crystal; space group; theory; total magnetic moment [μB per formula unit]
In2SbAs; P-4m2; r²SCAN+rVV10; 0.00